At the r2SCAN+rVV10 level, ZrP2Se6 (space group R3) (at 300 K) shows a median group speed of heat-carrying modes in the direction of poorest heat conduction of 1.3 km/s and a median lifetime of heat-carrying phonons along the direction of lowest thermal conductivity of 32 ps. At the r2SCAN+U+rVV10 level, the nickel rhodium fluoride NiRh₂F₁₂ (space group P1̄) shows an elastic tensor component C45 of 2.7 GPa, an elastic tensor component C46 of -1.5 GPa and an elastic tensor component C56 of -4.6 GPa.